Formula, Space group, Case, Method, κL [W/(m·K)], Lattice thermal conductivity κl in the absence of isotopic disorder [W/(m·K)], Polycrystalline lattice thermal conductivity (100 nm grain size) [W/(m·K)], Lattice thermal diffusivity αL [mm²/s], Heat capacity at constant volume (Cv) [MJ/(m³ K)], Specific-heat-weighted anharmonic phonon linewidth in percent of frequency
erbium cadmium sulfide Er2CdS4, #227, evaluated at temperature T = 600 K, r2SCAN, 3.0, 3.0, 1.7, 1.8, 1.64, 3.8